Computed values

formula  space group  system  method  remark  result
monolayer MoTe2 on Mo(111)  -  -  r²SCAN+rVV10  -  unrelaxed work of adhesion 1.628 J/m2; interlayer distance 2.129 Å; work function Φ of the contact 4.050 eV; change in vacuum level upon adsorption of the 2D material 0.187 eV
AgSr2N  R3m  -  r²SCAN+rVV10  -  CBM effective mass 0.22 mₑ
Zn2CuLa3  Cmmm  -  DFT (r2SCAN)  -  enthalpy of formation -0.25 eV/atom
Sr4RhO6  R-3c  -  DFT (r2SCAN)  -  net magnetization 0.09 μB per atom
In2ScBiO6  R3  at 600 K  DFT (r2SCAN)  -  intragrain lattice thermal conductivity along a for a grain size of 100 nm 1.9 W/(m K); lattice thermal conductivity along the b axis within a single 100 nm grain 1.9 W/(m K); lattice thermal conductivity along the c axis within a single 100 nm grain 1.8 W/(m K)
PbCa2NP  P4/mmm  -  rSCAN  doubtful: it includes the strain energy of another functional's geometry  enthalpy of formation -0.63 eV/atom
KMnBr3  Pnma  -  r²SCAN+U+rVV10  -  average Bader charge of K 0.85 e; average Bader charge of Mn 1.36 e; average Bader charge of Br -0.74 e
Al2VO7B2  R32  -  r²SCAN+U and HSE06  -  static dielectric constant ε0 5.0
Sc8C3O3N  R-3m  -  DFT (r2SCAN)  -  number of interstitial electrons per formula unit 0.71
Ag2PdF5(1 1 0) slab  C2/c  9.6 Å film  DFT (r2SCAN)  doubtful: it includes the strain energy of another functional's geometry  surface energy σ 0.37 J/m2
CsTmS2  R-3m  interstitial S, in the growth that favours it most  r²SCAN+rVV10 with HSE06 band edges  further charges may be stable  defect formation energy E^f for a mid-gap Fermi level 1.54 eV
Ba2YAlS5  Cmc21  -  r²SCAN+rVV10  -  effective electron mass in the a direction 0.31 mₑ; me* along c 0.51 mₑ; effective mass of electrons along the crystallographic b axis 1.2 mₑ
Ga2CuIr4Mn  P4/mmm  -  DFT (r2SCAN)  -  magnitude of ms(Mn) with SOC 3.60 μB
B1 MgO  -  (Sc_Mg–Ga_Mg) defect complex  DFT (r2SCAN)  -  binding energy (positive means attraction) for Ga_Mg[+] + Sc_Mg[+] ⇌ (Ga_Mg–Sc_Mg)[2+] -0.48 eV; binding energy (positive means attraction) for Ga_Mg[-] + Sc_Mg[+] ⇌ (Ga_Mg–Sc_Mg)[0] 0.68 eV; binding energy (positive means attraction) for Ga_Mg[-] + Sc_Mg[0] ⇌ (Ga_Mg–Sc_Mg)[-] 0.56 eV
hexagonal InMnO3  P6_3cm  at 300 K  r²SCAN+U  -  phonon frequency at which cumulative κ_lat reaches 50% of the total 63 1/cm; phonon frequency at which cumulative κ_lat reaches 90% of the total 178 1/cm
Li2Nb4O11  C2/c  electrons  HSE06 + SOC  -  Seebeck coefficient at 900 K and a carrier concentration of 1e+18 cm⁻³ -741 uV/K; Seebeck coefficient at 900 K and a carrier concentration of 1e+19 cm⁻³ -543 uV/K; Seebeck coefficient at 900 K and a carrier concentration of 1e+20 cm⁻³ -345 uV/K; Seebeck coefficient at 900 K and a carrier concentration of 1e+21 cm⁻³ -151 uV/K